With HSE06 hybrid DFT, we obtain for Sr4LaZn (space group P4/mmm) a volume of the conventional unit cell of 267.0 Å³ and a number of formula units Z of 1.
With r2SCAN meta-GGA, we obtain for NaTlReF6 (space group P-31c) a conventional cell volume of 331.7 Å³ and a number of atoms in the cell of 18.
With DFT (PBE), we obtain for InAlAsSb (space group P3m1) a cell volume V of 118.7 Å³, a number of atoms in the cell of 4 and a volume per atom of 29.68 Å³.
With r2SCAN meta-GGA, we obtain for CeCdF6 (space group Pmn21) a conventional cell volume of 204.2 Å³ and a number of formula units Z of 2.
With DFT (PBE), we obtain for CrMnO4 (space group Cmmm) a volume of the unit cell (12 atoms) of 114.0 Å³.
Calculations on Nb6V3O11 (space group P-3m1) with r²SCAN+U yield a volume of the conventional unit cell of 237.4 Å³, a number of formula units Z of 1 and a volume per atom of 11.87 Å³.
With MACE-MPA-0 (machine-learned potential), we obtain for Ni7Li3Cu2 (space group Pmm2) a conventional cell volume (Z = 1) of 136.8 Å³ and a volume per atom of 11.40 Å³.
With DFT (PBEsol), we obtain for Mg3Y4Co2 (space group P2/m) a conventional cell volume (9 atoms) of 207.3 Å³.
With DFT (PBEsol), we obtain for TaZrTi2O8 (space group P422) a unit cell volume of 122.0 Å³ and a number of atoms in the cell of 12.
With SevenNet-0 (machine-learned potential), we obtain for Ba2Pd4Zn3Ga (space group P-4m2) a cell volume V of 218.5 Å³ and a number of atoms in the cell of 10.
With optPBE-vdW, we obtain for BaLa2Ag (space group P4mm) a cell volume (4 atoms) of 146.9 Å³.
With TM, we obtain for LaSnSbO6 (space group P-31m) a unit-cell volume of 261.4 Å³, a number of formula units Z of 2 and a volume per atom of 14.52 Å³.
With SevenNet-0 (machine-learned potential), we obtain for MnP-type PdGe (space group Pnma) a unit cell volume (Z = 4) of 133.1 Å³.
Calculations on Co5Pd (space group P-3m1) with MACE-MPA-0 (machine-learned potential) yield a conventional cell volume of 70.98 Å³ and a number of atoms in the cell of 6.
Calculations on Bi6TeO12 (space group R-3) with r2SCAN meta-GGA yield a unit cell volume (hexagonal axes) of 890.3 Å³ and a number of atoms in the cell of 57.
Calculations on InGa2AlSbAs3 (space group Amm2) with HSE06 hybrid DFT yield a unit cell volume of 411.6 Å³ and a number of atoms in the cell of 16.